Simulation summary

PBEsol gives BeNa₂SnS₄ in #82 an elastic constant C13 of 30.94 GPa, an elastic constant C33 of 30.62 GPa, an elastic constant C44 of 21.45 GPa, a Poisson's ratio (Hill average) of 0.345, a longitudinal speed of sound in a polycrystal of 4.288 km/s and a transverse speed of sound in a polycrystal of 2.083 km/s. r2SCAN predicts that NiAuAl in I4mm has a width of hyperbolic range of 0.00 eV and a mean interband ε2 from 800 to 2500 nm of 20. HSE06 gives YBiAsCl₃ in #147 a theoretical least direct gap of 1.82 eV and a theoretical band gap with spin-orbit coupling of 1.15 eV. LDA gives Hf2PdAu in Fm-3m a density of states within about 0.2 eV of the Fermi level of 0.985 states/eV per atom and a mean Fermi velocity of 4.393 10⁵ m/s. HISS predicts that U₂PdC₂ in #139 has a net magnetic moment of 0.79 μB/atom. r2SCAN+rVV10 gives amorphous Si58Sr35Ba7 oxide (remark: a learned potential made the glass) an electronic dielectric constant of 2.60 and a static dielectric constant of 8.24. Ziman's formula (on r2SCAN's electron-phonon coupling, with PBEsol's spin-orbit correction) predicts that NaPt₅Be₄ in #123 has a rise of the phonon-limited resistivity with temperature at 300 K in r2SCAN, with any correction for spin-orbit coupling of 0.387 % per K. r2SCAN+rVV10 predicts that Cu3TiTe4 in P-43m has a width of the clear window above the lowest plasmon of 0.00 eV, a width of the hyperbolic range of photon energy of 0.00 eV, a chroma C* of 10, a lightness L* of 70, a redness a* of -4 and a yellowness b* of 9. r2SCAN gives C49 HfSi₂ in #63 (+1.5% biaxial strain in the (010) plane, other dimensions held) a lowest optical phonon at the zone centre (negative if imaginary) of 101.6 cm⁻¹. r2SCAN+rVV10 gives 57.1PbO·25Bi₂O₃·17.9Ga₂O₃ glass (remark: a learned potential made the glass; this method failed its lab check; its conductivities tend to be low) a Allen-Feldman thermal conductivity (600 K) of 0.434 W/(m K). r2SCAN gives Cr₂Se₂ClI in #25 a hole mass (harmonic mean over directions) of 0.400 m_e and a largest spin moment on one atom of 3.152 μB. r2SCAN+rVV10 with HSE06 band edges gives the wurtzite-structured GaN (101̄0)/Na (110) interface an electron barrier of 0.98 eV.